Bi2MoO6 (Pbca) was studied in r2SCAN, where its 6s orbital population per Bi atom (occupied states) equals 1.8, its centroid of the occupied Bi 6s PDOS (E_VBM = 0) equals -7.92 eV, its 6p orbital population per Bi atom (occupied states) equals 1.3, its centroid of the occupied Bi 6p PDOS (E_VBM = 0) equals -3.33 eV, its 4d orbital population per Mo atom (occupied states) equals 3.3 and its centroid of the occupied Mo 4d PDOS (E_VBM = 0) equals -4.38 eV.
Within r²SCAN + SOC, electron carriers in ScGe2TaO8 (I-4m2) is found to have a peak thermoelectric power factor per relaxation time at 300 K of 12 ×10¹⁰ W/(m K² s), a peak thermoelectric power factor per relaxation time at 600 K of 26 ×10¹⁰ W/(m K² s) and a peak thermoelectric power factor per relaxation time at 900 K of 30 ×10¹⁰ W/(m K² s).
Within HSEsol, Cs4Sc4NbP7S28 (P1) is found to have a calculated Eg of 2.80 eV.
Within r2SCAN, MgHf6In (P4/mmm) is found to have an absorption cross section per particle volume (C_abs/V) for a small sphere immersed in water, 400 to 700 nm of 16 μm²/μm³ and an absorption cross section per particle volume (C_abs/V) for a small sphere immersed in water, 700 to 1350 nm of 4.1 μm²/μm³.